First-principles data

When HfTi3O8 (C2/m) is calculated with PBE, the unit-cell volume is 268.1 Å³, the number of atoms in the cell is 24 and the volume per atom is 11.17 Å³.

When CsCd4P3 (R-3m) is calculated with LDA, the unit-cell volume (hexagonal axes) is 589.0 Å³ and the number of atoms in the cell is 24.

When PdPtSe$_{2}$ (Pmmm) is calculated with PET-OMat-S (machine-learned potential), the unit-cell volume is 89.52 Å³ and the number of atoms in the cell is 4.

We ran PBEsol on SrPbSTe (R3m) and found that its unit-cell volume (hexagonal axes, 12 atoms) is 364.6 Å³ and its volume per atom is 30.38 Å³.

We ran MS0 on Na$_{2}$HI (P4/mmm) and found that its unit-cell volume (Z = 1) is 109.1 Å³ and its volume per atom is 27.27 Å³.

We ran PET-OMat-S+D3(BJ) (machine-learned potential) on ZrTe$_{5}$ (Cmcm) and found that its unit-cell volume is 767.8 Å³, its number of atoms in the cell is 24 and its volume per atom is 31.99 Å³.

When Al$_{3}$AsSb$_{2}$ (Imm2) is calculated with PET-OMat-S (machine-learned potential), the unit-cell volume (12 atoms) is 333.9 Å³.

When WHfC$_{2}$ (R$\bar{3}$m) is calculated with LDA, the unit-cell volume (hexagonal axes, Z = 3) is 131.0 Å³.

We ran PET-OMat-S (machine-learned potential) on Zn$_{3}$S$_{2}$Se (P31m) and found that its unit-cell volume (12 atoms) is 255.8 Å³.

When InGaSeTe (R3m) is calculated with LDA, the unit-cell volume (hexagonal axes) is 342.0 Å³ and the number of atoms in the cell is 12.

When MgCu2-type SrPt$_{2}$ is calculated with PET-OMAD-S (machine-learned potential), the unit-cell volume is 465.8 Å³, the number of formula units Z is 8 and the volume per atom is 19.41 Å³.

When AlB$_{5}$N$_{6}$ (Amm2) is calculated with rev-vdW-DF2, the unit-cell volume (Z = 2) is 235.8 Å³.

When Cu$_{2}$SnSb$_{2}$ (R$\bar{3}$m) is calculated with PBEsol, the unit-cell volume (hexagonal axes, 15 atoms) is 309.5 Å³ and the volume per atom is 20.64 Å³.

We ran r²SCAN on In3AlN3P (P3m1) and found that its unit-cell volume is 131.1 Å³ and its number of formula units Z is 1.

We ran WC on YPdAu$_{4}$ (F$\bar{4}$3m) and found that its unit-cell volume is 449.9 Å³ and its number of atoms in the cell is 24.

We ran PBEsol on Y$_{3}$Sc$_{2}$In$_{2}$N$_{7}$ (I4/mmm) and found that its unit-cell volume is 364.7 Å³ and its number of formula units Z is 2.